Computed values

crystal & space group & system & functional & result \\
\hline
Cs2CuMnI5Cl & Fmm2 & spins up-up-down & HSE06 & maximum site-projected spin moment 4.200 μB; ΔE vs. the calculation with initially parallel spins 4.266 meV per Mn atom \\
P21/c La2SiO5(10-1) on C2/m As2Te3(001) & - & - & r²SCAN+rVV10 with HSE06 band edges & barrier height for holes going from La2SiO5 to As2Te3 -2.69 eV; barrier height for electrons going from As2Te3 to La2SiO5 2.89 eV \\